* Ca₂CdAs₂ [Cmc2₁]: r2SCAN with the gap of HSE06, with independent particles highest principal long-wave refractive index 3.10, energy of the single oscillator that stands for its dispersion 3.7 eV